| Crystal | Symmetry | Theory | Result |
|---|---|---|---|
| Al4Sr | No. 139 | LDA | unit cell volume (Z = 2) 212.1 Å³ |
| Cu2Pt6CaBa3 | No. 160 | PBEsol | conventional cell volume (hexagonal axes) 702.6 Å³; number of formula units Z 3 |